DFT results

According to DFT-LDA, monoclinic W$_2$Pt$_2$S$_3$Se$_5$ (Pm, #6) has a unit cell volume of 226.5 Å³ and a number of formula units Z of 1.

According to SCAN, orthorhombic ordered Sn$_{0.5}$Ge$_{0.5}$O$_2$ (Cmmm, #65) has a unit cell volume (12 atoms) of 128.3 Å³.

According to DFT (r2SCAN), monoclinic Li$_2$CdThTe$_4$ (P2/m, #10) has a unit cell volume (Z = 1) of 235.2 Å³ and a volume per atom of 29.40 Å³.

At the DFT (PBEsol) level, orthorhombic SrSnF$_6$ (Immm, #71) shows a unit cell volume (Z = 2) of 335.1 Å³.

At the DFT (r2SCAN) level, monoclinic lanthanum metaborate (LaB$_3$O$_6$) (C2/c, #15) shows a unit cell volume (40 atoms) of 422.4 Å³ and a volume per atom of 10.56 Å³.

According to MACE-MPA-0 (machine-learned potential), C14 Be$_2$Cr has a unit cell volume of 105.1 Å³, a number of formula units Z of 4 and a volume per atom of 8.754 Å³.

According to SG4, Pt6AlIn (I4/mmm) has a unit cell volume of 243.2 Å³ and a number of atoms in the cell of 16.

According to SevenNet-l3i5 (machine-learned potential), tetragonal Rb$_2$SnBrCl$_5$ (I4mm, #107) has a unit cell volume of 584.1 Å³, a number of formula units Z of 2 and a volume per atom of 32.45 Å³.

According to PET-OMAD-S (machine-learned potential), monoclinic AgClBr$_2$ (C2/m, #12) has a unit cell volume of 217.7 Å³ and a number of formula units Z of 2.

At the SevenNet-l3i5 (machine-learned potential) level, zinc-blende GaSb (F-43m) shows a unit cell volume (8 atoms) of 234.5 Å³ and a volume per atom of 29.32 Å³.

According to DFT (PBEsol), cubic titania (TiO$_2$) (Fd$\bar{3}$m, #227) has a unit cell volume (24 atoms) of 579.7 Å³.

At the vdW-DF2 level, monoclinic CoTeBr (P2$_1$/m, #11) shows a unit cell volume of 152.4 Å³, a number of atoms in the cell of 6 and a volume per atom of 25.40 Å³.